Calculated properties

NaMnCrCl6 in R3
functional: DFT-PBE
unit cell volume (hexagonal axes, 27 atoms): 677.7 Å³

C14H12O8S4 in P-1
functional: r²SCAN+D3(BJ)
unit cell volume (38 atoms): 420.5 Å³

MgCdHg8S8Se2 in C2
functional: DFT (r2SCAN)
cell volume: 1055 Å³
number of formula units Z: 2

Ag3Al2GaS6 in P31m
functional: PET-OMAD-S (machine-learned potential)
conventional cell volume: 216.6 Å³
number of formula units Z: 1

Zr3SnO8 in P2
functional: DFT (r2SCAN)
cell volume (Z = 1): 147.6 Å³
volume per atom: 12.30 Å³

Pd₅AuSb in P4/mmm
functional: SCAN
conventional cell volume (Z = 1): 117.7 Å³
volume per atom: 16.81 Å³

CdZnSeTe in P3m1
functional: DFT-PBE
cell volume: 120.3 Å³
number of formula units Z: 1
volume per atom: 30.07 Å³

rocksalt CaTe in Fm3̄m
functional: optB86b-vdW
unit cell volume: 254.2 Å³
number of formula units Z: 4

CrB-type PrGa
functional: DFT (r2SCAN)
unit cell volume: 215.8 Å³
number of formula units Z: 4

YCuNiP2 in I-4m2
functional: DFT-PBEsol
unit cell volume (10 atoms): 142.0 Å³

ZrNbC in P3̄m1
functional: SevenNet-l3i5 (machine-learned potential)
unit cell volume: 193.2 Å³
number of formula units Z: 4

Co₄Ni₃ in P6₃/m
functional: PET-OMat-S (machine-learned potential)
conventional cell volume (Z = 2): 150.9 Å³

Mo₂B₃ in Imm2
functional: r²SCAN-L
conventional cell volume (Z = 2): 97.57 Å³

B₃V₃N₈ in P6̄
functional: PET-OMAD-S (machine-learned potential)
volume of the unit cell (14 atoms): 133.4 Å³

NbCo4Mo in C2/m
functional: DFT (r2SCAN)
conventional cell volume: 153.0 Å³
number of formula units Z: 2

K₂B₃O₄F(BF₄)₂ in P1
functional: DFT-PBE
unit cell volume: 298.0 Å³
number of formula units Z: 1
volume per atom: 14.90 Å³

Mn₆B₂Si in Immm
functional: DFT (r2SCAN)
cell volume V: 337.0 Å³
number of atoms in the cell: 36

Cr3Ge in Pm-3n
functional: DFT (LDA)
unit cell volume: 91.32 Å³
number of atoms in the cell: 8

Ba2Gd5Sb3Te4 in R-3m
functional: DFT (r2SCAN)
unit-cell volume (hexagonal axes, Z = 3): 1412 Å³

CaF₂ in P4/mmm
functional: SevenNet-l3i5+D3(BJ) (machine-learned potential)
volume of the unit cell (Z = 1): 41.37 Å³

Ca₂Pd₅Ga₄ in Fmmm
functional: DFT (r2SCAN)
cell volume: 827.6 Å³
number of atoms in the cell: 44

Cs₃ZnH₅ in I4/mcm
functional: DFT (r2SCAN)
volume of the unit cell (36 atoms): 830.9 Å³
volume per atom: 23.08 Å³

half-Heusler TiPtSn
functional: DFT (r2SCAN)
unit cell volume (Z = 4): 237.5 Å³

Na₂AgAuTe₂ in P6̄m2
functional: DFT-PBEsol
unit cell volume: 155.3 Å³
number of formula units Z: 1
volume per atom: 25.88 Å³

AuBr in P42/ncm
functional: r²SCAN+rVV10
unit-cell volume: 217.7 Å³
number of formula units Z: 4
volume per atom: 27.21 Å³

BaCoBeAs₂ in I4̄m2
functional: DFT-PBE
unit cell volume (Z = 2): 196.9 Å³

Ca₄PSbO in I4mm
functional: DFT-PBEsol
volume of the unit cell (14 atoms): 324.7 Å³

Ge2Si in Pmn21
functional: MACE-MPA-0 (machine-learned potential)
cell volume: 266.7 Å³
number of formula units Z: 4

AgHg₂InTe₂Se₂ in Fmm2
functional: DFT (LDA)
unit cell volume (32 atoms): 966.9 Å³

CaSiPAs in I212121
functional: PET-OMAD-S (machine-learned potential)
volume of the conventional unit cell (16 atoms): 356.0 Å³

MgHg3SSe3 in P3m1
functional: DFT (r2SCAN)
unit cell volume: 224.4 Å³
number of formula units Z: 1

BaYbCdSb₂ in Cmc2₁
functional: DFT (r2SCAN)
volume of the conventional unit cell (Z = 4): 657.8 Å³